DFT results

formula; symmetry; method; remark; effective mass of electrons [mₑ]
Cd1 Cl6 Ge2; C2/m; rVV10; -; 0.73
CH4FrN3; Pnma; r2SCAN+rVV10; -; 0.70
VF4; Pmna; r2SCAN+U+rVV10; -; 24.00
Ge1 O4 Pb1; P21/c; DFT (r2SCAN); doubtful: the gap is so narrow that the bands may be inverted; 0.19